Q: What does r2SCAN give for NdNiC2 (space group #38)?
A: The C44 is 126 GPa, the C55 is 93.1 GPa and the C66 is 78.9 GPa.

Task: estimate the r2SCAN result for Y6CoS5 (space group C2/m).
Answer: C44 63.0 GPa, C55 65.5 GPa, C66 51.6 GPa, C15 -14.1 GPa, C25 13.3 GPa and C35 0.6 GPa